Computed values

HSE06+D3 run on C7H5Sb (space group Pc, no. 7) finished: unit-cell volume = 362.1 Å³, number of atoms in the cell = 26